Computed values

## Cs2ThH2S4 (P-1, no. 2)
MACE-MPA-0 (machine-learned potential) results
volume of the conventional unit cell: 267.1 Å³
number of formula units Z: 1